First-principles data

Crystal, Symmetry, Case, Theory, Remark, Result, observed
Sr4MgFe3O12, Im-3m, -, r2SCAN+U, -, formation energy -2.29 eV per atom, -
monoclinic Hf3Sr2O8, C2/m, point defect H_i, hybrid DFT (HSE06), -, transition level above valence band (+1/-1) 4.31 eV; transition level below conduction band (+1/-1) 1.64 eV, -
MnP-type RhSb, -, -, DFT (r2SCAN), -, bulk modulus 147 GPa, -
C13H15NOS2, P21, -, hybrid DFT (HSE06), -, calculated band gap 3.85 eV, -
orthorhombic Bi2In2AuAg, F222, -, r2SCAN+SOC, -, density of states within about 0.2 eV of the Fermi level 0.419 states/eV per atom, -
ordered inverse spinel MnMg2O4, -, -, r2SCAN+U, -, shear modulus 79.9 GPa; Young's modulus 207 GPa; Poisson ratio 0.29; density 3.88 g/cm³; hydrostatic bulk modulus 166 GPa; universal anisotropy index 0.69, MnMg2O4 (Fd-3m): density 3630 kg/m³
trigonal CaEuO2H2Cl2, P3m1, -, DFT (r2SCAN), -, magnetisation 0.60 T, -
tetragonal Ni4ErAs2, P42/mnm, -, DFT (r2SCAN), -, reflectance (450 nm) 44 %; reflectance (550 nm) 47 %; reflectance (633 nm) 53 %; reflectance (650 nm) 53 %, -
ZnNiFe4O8, R3m, at 300 K, r2SCAN+U, -, frequency below which heat is carried (50%) 65 cm-1; frequency below which heat is carried (90%) 135 cm-1, -
AuZn5Ga2, Cm, -, DFT (r2SCAN), -, field gradient Vzz (Ga) 8.03 ×10²¹ V/m²; field gradient's asymmetry (Ga) 0.48; quadrupole coupling size (Ga) 33.2 MHz; highest NQR line (Ga) 17.2 MHz, -
tetragonal Ga2CuAsS2, I-4m2, point defect N_S, r2SCAN with HSE06 band edges, further charges may be stable, zero phonon line (electron capture at charge 0) 0.60 eV; relaxation energy (electron capture at charge 0) 0.14 eV; emission peak if radiative (electron capture at charge 0) 0.46 eV; emission width at 300 K (electron capture at charge 0) 0.20 eV, -
tetragonal Sn3Ru4Mg, I4/mmm, -, DFT (r2SCAN), -, states at the Fermi level 0.30 per eV per atom, -
orthorhombic CuRh6Sc5, Immm, -, DFT (r2SCAN), -, field gradient Vzz (Cu) 0.33 ×10²¹ V/m²; field gradient's asymmetry (Cu) 0.90; quadrupole coupling size (Cu) 1.76 MHz; highest NQR line (Cu) 0.991 MHz, -
monoclinic ScBr2Cl, C2/m, -, r2SCAN+rVV10, -, elastic constant (C11) 38.8 GPa; elastic constant (C12) 13.1 GPa; elastic constant (C13) 3.6 GPa; elastic constant (C22) 48.5 GPa; elastic constant (C23) 3.3 GPa; elastic constant (C33) 21.7 GPa, -
triclinic C4H6Cl4N2Te, P-1, -, r2SCAN+rVV10, -, elastic constant (C45) 0.4 GPa; elastic constant (C46) 0.4 GPa; elastic constant (C56) -0.6 GPa, -
tetragonal Pt2BaS3, P41212, "point defect F_S, 8b site (0.17, 0.26, 0.75), under growth conditions most favorable to the defect", r2SCAN with HSE06 band edges, further charges may be stable, formation energy with Fermi level in mid gap 2.25 eV, -
rhombohedral Mo3N2 (10-11) surface, R-3c, 4.2 Å thick film, BEEF-vdW, -, density of states within about 0.2 eV of the Fermi level 0.615 states/eV per atom, -
ferroelectric lithium metaniobate, -, "point defect Zr_Li, defect formation energy minimized over growth conditions", r2SCAN with HSE06 band edges, further charges may be stable, formation energy with Fermi level in mid gap -3.21 eV, -
monoclinic AlGaIn2P4, Pc, -, r2SCAN with spin-orbit coupling, -, split-off energy of the valence edge in r2SCAN 0.082 eV; spin splitting at the valence edge in r2SCAN 0.000 meV; linear coefficient of the valence edge's spin splitting in r2SCAN 0.00 eV Å; share of Rashba's pattern in the valence edge's spins in r2SCAN 0.00 %; spin splitting at the conduction edge in r2SCAN 0.000 meV, -
NaTlIn2Cl4, P2/m, -, r2SCAN+rVV10, -, energy above hull 93 meV/atom; cohesive energy 3.02 eV/atom; density 4.24 g/cm³; formation energy with spin-orbit coupling -1.237 eV/atom, -
hexagonal InSr3O, P63/mmc, -, r2SCAN+rVV10, -, "electrons per atom (filled shells, In 5s) 1.6; band centre from the Fermi level (filled shells, In 5s) -4.91 eV; electrons per atom (filled shells, In 5p) 3.6; band centre from the Fermi level (filled shells, In 5p) -0.79 eV; electrons per atom (filled shells, O 2p) 5.4; band centre from the Fermi level (filled shells, O 2p) -4.23 eV", -
rhombohedral Pb2SrP2, R-3m, -, r2SCAN+rVV10, -, electron density of states mass 0.19 m_e; effective density of conduction states at 300 K 2e+18 per cm³; distance to the next conduction band 1.61 eV; hole mass 0.29 m_e; hole density of states mass 0.27 m_e; effective density of valence states at 300 K 3.5e+18 per cm³, -
orthorhombic Sc5AsSe4, Immm, -, DFT (r2SCAN), -, absorption of a small sphere in water (400 to 700 nm) 20 μm²/μm³; absorption of a small sphere in water (700 to 1350 nm) 22 μm²/μm³, -
monoclinic Mg6SSe5, C2/m, -, GAM, -, calculated smallest direct gap 1.952 eV, -